crystal	symmetry	case	expt.	method	result
GaIn2N3	P-3m1	+1% biaxial strain in the (0001) plane	-	MACE-MPA-0 (machine-learned potential)	lowest zone-center optical phonon frequency (negative if imaginary) 55.19 cm-1
ZrReBe	Pnma	wavelength: 450, thickness: 10	-	PBEsol, for the best-conducting or the mean polarisation	lowest plasmon energy ħω_p (highest-conductivity or averaged polarization) 20.18 eV
V2O5	I2_13	-	V2O5 (α, Pmmn): density 3.4 g/cm³	r2SCAN+U	density ρ 1.54 g/cm³; energy relative to competing phases 74 meV atom⁻¹
TlIF4	I4/mcm	-	-	HSE	magnetic moment per atom 0.00 Bohr magnetons per atom
InGa2P2As	Imm2	-	-	GGA-PBE	computed smallest valence-to-conduction band gap at the same k-point 0.789 eV
MgCu2O4	I4_1/amd	-	-	r²SCAN	computed direct band gap 1.08 eV
MgPtBr4	P-42c	-	-	HSE	atomic volume 30.7 A^3/atom
Ti2Ta3C4F	P3m1	-	-	r2SCAN+rVV10	atomic volume 11.3 A^3/atom
CuBaGe	P-6m2	-	-	r²SCAN	magnetic moment per atom 0.00 Bohr magnetons per atom
B20 CoSi	P2_13	at 4.5 GPa	-	PET-OMAD-S (machine-learned potential)	atomic volume 10.3 A^3/atom
HfGe2N4	P-3m1	-	-	r2SCAN+rVV10	density ρ 7.59 g/cm³; energy relative to competing phases 64 meV atom⁻¹; energy of cohesion 5.59 eV per atom
RbK5Cl6	C2/m	+2.25% biaxial strain in the (100) plane	-	PBE0	computed smallest valence-to-conduction band gap at the same k-point 7.088 eV
NaNCO	R3m	-	-	HSE06@PBE	computed bandgap 5.95 eV
VFeCuO5	C2/c	-	-	r2SCAN+U	atomic volume 11.7 A^3/atom
TiCoLi2O4	C2	-	-	HSE	electronic band gap at the HSE06 level 2.35 eV
BeHCl	Cmc2_1	-	-	r2SCAN+rVV10	E_exf 12.2 meV/Å^2; IP of the freestanding monolayer 8.05 eV; 2D magnetization M_2D of a freestanding layer 0 μB per nm²; computed ΔE (lowest direct gap − fundamental gap, free-standing 1L) 0.14 eV; computed band gap shift of the free-standing single layer relative to the bulk 0.24 eV